Computed values

YCu2Al (Fm-3m); DFT (r2SCAN); mean Bader charge (Y) 1.55 e; mean Bader charge (Cu) -0.98 e; mean Bader charge (Al) 0.41 e
tetragonal CaGa$_{5}$La$_{4}$ (No. 123); DFT (r2SCAN); mean Bader charge (Ca) 1.31 e; mean Bader charge (La) 1.20 e; mean Bader charge (Ga) -1.23 e
triclinic C$_{30}$H$_{32}$N$_{2}$O$_{8}$ (No. 2); r2SCAN+rVV10; mean Bader charge (C) 0.32 e; mean Bader charge (H) 0.08 e; mean Bader charge (O) -1.18 e; mean Bader charge (N) -1.37 e
orthorhombic B$_{2}$Cl$_{2}$Er$_{2}$O$_{5}$ (No. 55); DFT (r2SCAN); mean Bader charge (Er) 2.25 e; mean Bader charge (B) 2.42 e; mean Bader charge (O) -1.57 e; mean Bader charge (Cl) -0.75 e
Cr(Se2O5)(SeO4) (Cc); DFT (r2SCAN); mean Bader charge (Cr) 2.12 e; mean Bader charge (Se) 2.41 e; mean Bader charge (O) -1.04 e
orthorhombic Co$_{2}$Ge$_{3}$Tb$_{3}$ (No. 63); DFT (r2SCAN); mean Bader charge (Tb) 1.48 e; mean Bader charge (Co) -0.50 e; mean Bader charge (Ge) -1.14 e
β-Al$_{9}$Cr$_{3}$Si; DFT (r2SCAN); mean Bader charge (Cr) -1.60 e; mean Bader charge (Al) 0.72 e; mean Bader charge (Si) -1.72 e
orthorhombic HfZn$_{16}$ (No. 63); DFT (r2SCAN); mean Bader charge (Hf) 1.37 e; mean Bader charge (Zn) -0.09 e
tetragonal LaOScY$_{2}$ (No. 123); DFT (r2SCAN); mean Bader charge (La) 0.34 e; mean Bader charge (Y) 0.69 e; mean Bader charge (Sc) -0.18 e; mean Bader charge (O) -1.55 e
hexagonal Se$_{6}$Ta$_{3}$V (No. 182); DFT (r2SCAN); mean Bader charge (Ta) 1.47 e; mean Bader charge (V) 1.29 e; mean Bader charge (Se) -0.95 e
Cl6KSrU (P-31c); r2SCAN+U; mean Bader charge (K) 0.89 e; mean Bader charge (Sr) 1.64 e; mean Bader charge (U) 2.14 e; mean Bader charge (Cl) -0.78 e
monoclinic F$_{8}$Fr$_{2}$Zn$_{3}$ (No. 12); DFT (r2SCAN); mean Bader charge (Fr) 0.94 e; mean Bader charge (Zn) 1.50 e; mean Bader charge (F) -0.80 e
θ-CuGa$_{2}$; DFT (r2SCAN); mean Bader charge (Cu) -0.23 e; mean Bader charge (Ga) 0.12 e
hexagonal AuC$_{2}$SiTa$_{4}$ (No. 187); DFT (r2SCAN); mean Bader charge (Ta) 1.55 e; mean Bader charge (Au) -1.17 e; mean Bader charge (Si) -0.98 e; mean Bader charge (C) -2.03 e
monoclinic Sr$_{2}$PtCmO$_{6}$ (No. 14); DFT (r2SCAN); mean Bader charge (Sr) 1.62 e; mean Bader charge (Pt) 1.72 e; mean Bader charge (Cm) 2.15 e; mean Bader charge (O) -1.19 e
tetragonal AgCa$_{2}$Ga$_{7}$ (No. 115); DFT (r2SCAN); mean Bader charge (Ca) 1.41 e; mean Bader charge (Ag) -0.54 e; mean Bader charge (Ga) -0.33 e